When InGaZnO<sub>4</sub> (R3m) (-3% biaxial strain parallel to (11-20)) is calculated with r²SCAN+D4 (remark: doubtful), the hole conductivity effective mass (directional harmonic mean) is 1.338 m_0.
When 1T-PtS2 (P-3m1) (+4.5% shear strain between [11-20] and [0001]) is calculated with optB86b-vdW (remark: doubtful), the hole conductivity effective mass (directional harmonic mean) is 0.511 m_0.
When YSc<sub>2</sub>AlN<sub>4</sub> (R3m) is calculated with r2SCAN, the hole conductivity effective mass (directional harmonic mean) is 0.427 m_0.
When ZnCdNbN<sub>3</sub> (Cm) is calculated with r2SCAN, the hole conductivity effective mass (directional harmonic mean) is 1.667 m_0 and the median photon energy of the optical transitions is 5.733 eV.
When InAl5P3Sb3 (P3m1) is calculated with AK13, the hole conductivity effective mass (directional harmonic mean) is 0.318 m_0.
When PbMgCd<sub>2</sub>Zn<sub>2</sub>Se<sub>6</sub> (Cm) is calculated with r²SCAN+SOC, the hole conductivity effective mass (directional harmonic mean) is 1.548 m_0.
When In4S2TeSe3 (P1) is calculated with PBEsol (remark: doubtful), the hole conductivity effective mass (directional harmonic mean) is 0.346 m_0.
We ran r2SCAN on GaAlB<sub>2</sub>As<sub>4</sub> (Amm2) and found that its hole conductivity effective mass (directional harmonic mean) is 0.194 m_0.
When CdHgZn3Se5 (Imm2) is calculated with PBEsol, the hole conductivity effective mass (directional harmonic mean) is 0.121 m_0, the Voigt–Reuss–Hill shear modulus is 21.79 GPa, the modulus of elasticity (Hill average) is 58.23 GPa, the Voigt-Reuss-Hill Poisson ratio ν<sub>VRH</sub> is 0.336 and the polycrystalline longitudinal sound velocity is 3.808 km s⁻¹.
When InSbS<sub>3</sub> (Cmc2<sub>1</sub>) is calculated with rev-vdW-DF2, the hole conductivity effective mass (directional harmonic mean) is 0.559 m_0.
When ScAl<sub>3</sub>GeO<sub>8</sub> (Cm) is calculated with PBEsol, the hole conductivity effective mass (directional harmonic mean) is 5.219 m_0, the Voigt–Reuss–Hill shear modulus is 83.79 GPa, the modulus of elasticity (Hill average) is 215.3 GPa, the highest Gamma-point phonon wavenumber of the calculated cell is 862.0 cm⁻¹, the Voigt-Reuss-Hill Poisson ratio ν<sub>VRH</sub> is 0.285 and the polycrystalline longitudinal sound velocity is 8.455 km s⁻¹.
We ran r2SCAN on Sr4N2HCl (R-3m) (remark: doubtful) and found that its hole conductivity effective mass (directional harmonic mean) is 3.250 m_0.
We ran r2SCAN on Ag2Cl6CsRh (R-3, no. 148) (remark: doubtful) and found that its hole conductivity effective mass (directional harmonic mean) is 2.510 m_0.
When In<sub>4</sub>Hf<sub>2</sub>PbO<sub>12</sub> (P1) is calculated with MGGAC (remark: doubtful), the hole conductivity effective mass (directional harmonic mean) is 2.378 m_0.
When TiMnIrSn (F-43m) is calculated with r²SCAN+rVV10, the hole conductivity effective mass (directional harmonic mean) is 0.359 m_0.
When BiI6InK2 (R3, no. 146) is calculated with r2SCAN, the hole conductivity effective mass (directional harmonic mean) is 0.236 m_0, the Voigt–Reuss–Hill shear modulus is 4.23 GPa, the modulus of elasticity (Hill average) is 11.42 GPa, the elastic tensor component C<sub>11</sub> is 18.72 GPa and the elastic tensor component C<sub>12</sub> is 11.22 GPa.
We ran HISS on In5GaAsP3Sb2 (P1) and found that its hole conductivity effective mass (directional harmonic mean) is 0.145 m_0 and its mixing energy relative to In<sub>5</sub>GaP<sub>4</sub>Sb<sub>2</sub> and In<sub>5</sub>GaAs<sub>4</sub>Sb<sub>2</sub> in the C222 structure is 1.436 meV/atom.
When AsSe<sub>5</sub>F (P1) is calculated with rVV10, the hole conductivity effective mass (directional harmonic mean) is 0.674 m_0, the Voigt–Reuss–Hill shear modulus is 8.30 GPa, the modulus of elasticity (Hill average) is 21.52 GPa, the highest Gamma-point phonon wavenumber of the calculated cell is 434.2 cm⁻¹ and the Voigt-Reuss-Hill Poisson ratio ν<sub>VRH</sub> is 0.296.
We ran vdW-DF2 on C4H8N10S8 (P-1) (remark: doubtful) and found that its hole conductivity effective mass (directional harmonic mean) is 3.442 m_0.
We ran EV93 on Pb<sub>2</sub>MgSe<sub>3</sub> (Immm) (+2% biaxial strain parallel to (001)) and found that its hole conductivity effective mass (directional harmonic mean) is 0.242 m_0.
We ran r2SCAN on SnGeSi<sub>6</sub> (I-4) (3/3 superlattice) and found that its hole conductivity effective mass (directional harmonic mean) is 0.193 m_0.
When LuBiO<sub>4</sub> (C2/c) is calculated with r²SCAN+D4, the hole conductivity effective mass (directional harmonic mean) is 2.909 m_0.
We ran HSE06 on Pt<sub>2</sub>OCl<sub>2</sub> (I4<sub>1</sub>/amd) and found that its hole conductivity effective mass (directional harmonic mean) is 1.498 m_0.
We ran r²SCAN+D3(BJ) on Ca<sub>2</sub>Bi<sub>2</sub>O<sub>7</sub> (C2/m) (remark: doubtful) and found that its hole conductivity effective mass (directional harmonic mean) is 2.565 m_0.